* cubic BaF₂: HSE06+D3 highest phonon at Γ with LO-TO splitting 347 cm⁻¹, LO phonon at Γ 347 cm⁻¹ [expt.: zone-centre LO phonon 338 cm⁻¹]
* perovskite YTiO₃: rev-vdW-DF2 (remark: the same as without the splitting, since it is a metal in rev-vdW-DF2) highest phonon at Γ with LO-TO splitting 532 cm⁻¹
* rock-salt NbC: LDA (remark: the same as without the splitting, since it is a metal in LDA) highest phonon at Γ with LO-TO splitting 551 cm⁻¹
* aluminum antimonide AlSb: PBE+D3 highest phonon at Γ with LO-TO splitting 333 cm⁻¹, LO phonon at Γ 333 cm⁻¹ [expt.: zone-centre LO phonon 340 cm⁻¹ (300 K)]